Simulation summary

When ZnCrO4 in P21/c is calculated with r2SCAN meta-GGA, the electric field gradient V<sub>zz</sub> at Zn is 3.21 ×10²¹ V/m², the asymmetry parameter of the electric field gradient at Zn is 0.18, the magnitude of the Zn quadrupole coupling constant is 9.46 MHz, the highest NQR transition frequency for Zn is 2.82 MHz, the electric field gradient V<sub>zz</sub> at Cr is 2.39 ×10²¹ V/m² and the asymmetry parameter of the electric field gradient at Cr is 0.89.